Simulation summary

Crystal  Space group  Method  Remark  Net magnetic moment [μB/formula unit]
monoclinic AlWN3  Cc  DFT (r2SCAN)  -  0.00
trigonal VZrS2Se2  P3m1  DFT (PBE)  another spin order may be lower  1.06
CaAu2Ga  Cmcm  DFT (r2SCAN)  -  0.00
Ce4OS6  P63mc  DFT (r2SCAN)  -  2.00
tetragonal LaOs2B2  I4/mmm  DFT (r2SCAN)  -  0.00
hexagonal CsLiMgBr4  P6_3  DFT (r2SCAN)  -  0.00
orthorhombic UFeSi  Pnma  DFT (r2SCAN)  the magnetic order is undecided  0.53
CsCl-type NpTe  -  r2SCAN+rVV10  -  4.93
hexagonal Th7Pt3  P6_3mc  r2SCAN+rVV10  -  0.00
trigonal SrY2ThO6  P3m1  DFT (r2SCAN)  -  0.00
orthorhombic Ba4AlFeNb2O12  Amm2  DFT (r2SCAN)  another spin order may be lower  5.0
CsU(AsO4)2  P-3m1  r2SCAN+U  -  0.00
Sb4Br3  P-3  r2SCAN+D4  -  0.00
monoclinic Hf3Cu2Ga4  Cm  DFT (r2SCAN)  -  0.00
orthorhombic Ta5VCoSb  Pmm2  r2SCAN+rVV10  another spin order may be lower  2.57
tetragonal FeAuSi2  P4/mmm  DFT (r2SCAN)  -  0.11